Calculated properties

r²SCAN gives melt-quenched amorphous Sb0.5Te0.28S0.16Ge0.06 (remark: a learned potential made the glass) a static k value of 33.281.